Computed values

bismuth copper oxide BiCuO2 (P21/m, #11), V_Cu, in the growth environment that most promotes this defect by r²SCAN+rVV10 with HSE06 band edges -> formation energy with Fermi level in mid gap 0.95 eV
ordered Hg0.25Cd0.75Cl2 (R-3m, #166), Cl_i, reservoirs: phases into which the host would decompose by r²SCAN+rVV10 with HSE06 band edges -> formation energy with Fermi level in mid gap 2.58 eV
La3CoWO6S3 (P63/m, #176), V_O, in the growth environment that most promotes this defect by r²SCAN with HSE06 band edges (remark: further charges may be stable) -> formation energy with Fermi level in mid gap 0.77 eV
layered monoclinic germanium diselenide, Se_i, in the growth environment that most promotes this defect by r²SCAN+rVV10 with HSE06 band edges (remark: further charges may be stable) -> formation energy with Fermi level in mid gap 0.65 eV
tetragonal rutile tin dioxide, Ti_Sn, in the growth environment that most promotes this defect by r²SCAN with HSE06 band edges -> formation energy with Fermi level in mid gap 0.36 eV
Sr3AlAs3 (Cmce), interstitial As, in the growth that favours it most by r²SCAN+rVV10 with HSE06 band edges -> formation energy with Fermi level in mid gap 2.10 eV
yttrium tungsten nitride YWN3 (C2/c, #15), Zr_Y, Wyck. 4e, frac. coords 0 0.09 0.25, defect's lowest-energy growth limit by r²SCAN with HSE06 band edges -> formation energy with Fermi level in mid gap -0.05 eV
GeAsSe (C2/m, #12), P_Se, in the growth environment that most promotes this defect by r²SCAN+rVV10 with HSE06 band edges -> formation energy with Fermi level in mid gap 0.85 eV
strontium gallium aluminum selenide Sr2GaAlSe5 (Cmc21, #36), Pr_Sr, Wyckoff position 4a at (0, 0.12, 0.38), chemical potentials most favourable to the defect by r²SCAN+rVV10 with HSE06 band edges -> formation energy with Fermi level in mid gap -0.13 eV
BaAl2Sb2O7 (R32), interstitial H, in the growth that favours it most by r²SCAN with HSE06 band edges (remark: further charges may be stable) -> formation energy with Fermi level in mid gap 0.83 eV
KF·2H2O (Pmc21, #26), F_i, in the growth environment that most promotes this defect by r²SCAN+rVV10 with HSE06 band edges -> formation energy with Fermi level in mid gap 1.15 eV
FeSbSe (P21/c), S on Se's site, in the growth that favours it most by r²SCAN with HSE06 band edges -> formation energy with Fermi level in mid gap 0.03 eV